Simulation summary

Formula & Symmetry & Method & Result \\
\hline
Cu$_2$MnO$_5$ & C2/m & r2SCAN meta-GGA & mean atomic spin moment of manganese including its induced spin density 0.79 μ_B \\
LiGdOSe & P4/nmm & r2SCAN meta-GGA & mean atomic spin moment of gadolinium including its induced spin density 7 μ_B \\
Rb$_3$Zn$_2$PdF$_9$ & P$\bar{3}$m1 & r2SCAN meta-GGA & mean atomic spin moment of palladium including its induced spin density 2 μ_B \\
Ni2Rh3 & C2/m & r2SCAN meta-GGA & mean atomic spin moment of nickel including its induced spin density 0.89 μ_B \\
BaNbV$_2$O$_8$ & C2/m & r2SCAN meta-GGA & mean atomic spin moment of niobium including its induced spin density 0.42 μ_B; mean atomic spin moment of vanadium including its induced spin density 0.28 μ_B \\
Sr$_2$CoAuN & P4/mmm & r2SCAN meta-GGA & mean atomic spin moment of cobalt including its induced spin density 0.96 μ_B \\
Li$_2$TiV$_2$O$_6$ & P$\bar{1}$ & r2SCAN meta-GGA & mean atomic spin moment of vanadium including its induced spin density 1.88 μ_B \\
BaGd$_2$O$_4$ & Fd$\bar{3}$m & r2SCAN meta-GGA & mean atomic spin moment of gadolinium including its induced spin density 7 μ_B \\
EuSbO$_2$Cl & Cmcm & r2SCAN+U & mean atomic spin moment of europium including its induced spin density 6.99 μ_B \\
Nb$_3$W(PO$_4$)$_6$ & R3 & r2SCAN+U & mean atomic spin moment of tungsten including its induced spin density 3 μ_B \\
CaV$_2$O$_5$ & Pmmn & r2SCAN+U & mean atomic spin moment of vanadium including its induced spin density 1 μ_B \\
BaWF$_5$ & C2/c & r2SCAN+U & mean atomic spin moment of tungsten including its induced spin density 3 μ_B \\